Formula  Space group  Case  Functional  Remark  Result
Mn4Co3Ni (110)  P4/mmm  8.0 Å thick film  r²SCAN  -  nearest-neighbor distance averaged over all atoms 2.451 Å; film thickness t from the outermost nuclear positions 6.250 Å; shortest interatomic contact 2.415 Å
CoPd7  Fm-3m  -  HSE12  -  D(E) averaged from about 0.2 eV below to about 0.2 eV above E_F 0.382 states/eV per atom; spin polarization near the Fermi level -63.10 %; G_H 60.39 GPa; VRH-averaged elastic modulus E 161.8 GPa; elastic stiffness c11 219.3 GPa; elastic stiffness c12 142.3 GPa
α-Zr  P63/mmc  at 600 K  r²SCAN  -  Λ_median of heat-carrying phonons 7.8 nm; median v_g (heat carriers) 2.5 km/s; median phonon scattering time for heat-carrying modes 2.9 ps
MgMn2Au8  C2/m  -  r²SCAN  -  largest on-site spin moment (sphere-integrated) 4.26 μ_B
MgCuP (001)  P4/nmm  12.2 Å thick film  LAK  -  surface electron affinity (EA) 2.34 eV
CsPbCO3F  P-6m2  -  HSE06+BSE  -  binding energy of the lowest Q = 0 exciton 0.723 eV; BSE refractive index at 589 nm 2.031
NH4ScAs2O7  P21/c  H vacancy defect, reduced coordinates (0.3, 0.2, 0.12), position 4e  DD-RSH-CAM  further charges may be stable; The perfect crystal gains by a distortion that a defect or a carrier set off in another calculation, so it is probably unstable at 0 K, and these numbers are for the undistorted form  ε(0/-1) − E_v 4.26 eV; E_c − ε(0/-1) 4.26 eV
ScIr4Sn6  I-42m  -  r²SCAN  -  occupation n_3d per Sc atom 1.6; DOS-weighted average of E − E_F over occupied Sc 3d states -2.34 eV; occupation n_5d per Ir atom 8.2; DOS-weighted average of E − E_F over occupied Ir 5d states -3.41 eV; occupation n_5s per Sn atom 1.4; DOS-weighted average of E − E_F over occupied Sn 5s states -8.32 eV
YbFe4Ge2  P42/mnm  -  r²SCAN  -  ρλ figure of merit along the worst transport axis 18.7 ×10⁻¹⁶ Ω m²; spin polarization of the current 47 %
AgAlGeTe4  I-4  n-type conduction  r²SCAN+SOC  The undoped crystal's own electrons and holes change the coefficient by 10 μV/K or more up to 10¹⁸ per cm³ at 600 K and up to 10¹⁹ at 900 K, and the second set's often at heavier doping and lower temperature too. Those values hang on the gap, and on giving electrons and holes the same relaxation time. r2SCAN usually makes a gap too narrow. HSE06 gives these bands a gap of 0.88 eV  peak relaxation-time-normalized power factor at 300 K with S at least 100 μV K⁻¹ in absolute value 2.5 ×10¹⁰ W/(m K² s); peak relaxation-time-normalized power factor at 600 K with S at least 100 μV K⁻¹ in absolute value 6.7 ×10¹⁰ W/(m K² s); peak relaxation-time-normalized power factor at 900 K with S at least 100 μV K⁻¹ in absolute value 13 ×10¹⁰ W/(m K² s)
Cr6AlSi  Pm-3  -  r²SCAN  -  logarithmic derivative of the magnetic moment with respect to volume 4.02; bulk modulus under hydrostatic loading 83.5 GPa
La8CuAl2  C2/m  -  r²SCAN  -  La 5d partial density of states at the Fermi level per eV per La atom 0.83; La 4f partial density of states at the Fermi level per eV per La atom 0.10; Cu 3d partial density of states at the Fermi level per eV per Cu atom 0.094; Al 3p partial density of states at the Fermi level per eV per Al atom 0.25
La2Co3NiP4  P-4m2  -  r²SCAN  -  ρλ figure of merit along the worst transport axis 103 ×10⁻¹⁶ Ω m²
Rb2TbScTe4  P2/m  Te vacancy defect, Wyckoff position 2n (0.28, 0.5, 0.31), chemical-potential limit that minimizes the defect formation energy  r²SCAN+rVV10 with HSE06 band edges  further charges may be stable  energy of defect formation with the Fermi level at the gap centre 0.68 eV
Mg3ZrRh4  R-3m  -  r²SCAN  -  K_0 142 GPa
CH5NO2  Pc  at 4 GPa  PET-MAD-S 1.6+D3(BJ) (machine-learned potential)  without LO-TO splitting  highest Γ-point phonon frequency 3311 cm-1
CaFeSi2O6 hedenbergite  -  -  AM05  -  spin moment at the Fe site 3.38 μ_B
BaNiSn3 (101)  I4mm  terminated by Ba over Sn and Sn  r²SCAN  -  workfunction 1.91 eV
Ba2CaIn2O6  I4/mmm  -  r²SCAN  -  shortest In–O distance 2.10 Å; shortest Ca–O distance 2.55 Å; shortest Ba–O distance 2.58 Å
NaLiMnO3  C2/m  -  HSE06  -  calculated energy gap 3.65 eV
Cu2MnGeS4  I-42m  -  r²SCAN  -  effective mass of conduction electrons within the a–b plane 0.46 m0; c-axis electron effective mass 0.62 m0
Cu2ZrTe3  P21/m  -  r²SCAN+rVV10  -  σ_abs/V for a small spherical nanoparticle in water at λ = 400–700 nm 8.6 μm²/μm³; σ_abs/V for a small spherical nanoparticle in water at λ = 700–1350 nm 2.5 μm²/μm³
Rb2BeGeSe4  Fddd  -  r²SCAN+rVV10 shifted to the HSE06 gap  -  direct-transition absorption onset at α = 1 × 10⁴ cm⁻¹ 3.01 eV; calculated onset energy in excess of the band gap E_g 0.29 eV; direct-transition absorption onset at α = 10 × 10⁴ cm⁻¹ 3.61 eV; direct absorption coefficient at 589 nm 0.00 per μm; ideal solar cell efficiency for a 0.5 μm thick absorber with direct absorption only 4.2 %
Sr5MgSeS5  Cm  -  PBEsol  -  average ε_∞ 5.137; n_∞ (orientational average) 2.267